Calculated properties

Sr2BiH2 in I4/mmm by HSE → unit-cell volume 235.3 Å³, number of atoms in the cell 10
PbGe2Si2 in Imm2 by r2SCAN-L → unit-cell volume (20 atoms) 498.2 Å³
Li2CaBr4 in C2/m by r2SCAN+D3(BJ)-ATM → unit-cell volume 389.7 Å³, number of formula units Z 2, volume per atom 27.84 Å³
ordered Si0.5Sn0.5 in Pm-3m by GFN1-xTB (tight binding) → unit-cell volume 34.41 Å³, number of atoms in the cell 2, volume per atom 17.20 Å³
LiNiB in Cmcm by r²SCAN → unit-cell volume 134.0 Å³, number of formula units Z 4
alpha-Nb2C in Pnma by r2SCAN+D4 → unit-cell volume (Z = 4) 168.0 Å³
PdTa2S2Se4 in C2/m by PBE+D3(BJ) → unit-cell volume 370.4 Å³, number of atoms in the cell 18, volume per atom 20.58 Å³
C6H8ClN3O5 in P-1 by r2SCAN+rVV10 → unit-cell volume (Z = 2) 442.1 Å³
WPt2 in Immm by EAM (force field) → unit-cell volume 96.48 Å³, number of formula units Z 2, volume per atom 16.08 Å³
CaPd4In2 in I4/mcm by PET-OMat-S (machine-learned potential) → unit-cell volume (28 atoms) 567.4 Å³
gamma-TiAl in P4/mmm by GGA-PBEsol → unit-cell volume 31.64 Å³, number of formula units Z 1
Li5PS in P4/mmm by r²SCAN → unit-cell volume (Z = 1) 98.91 Å³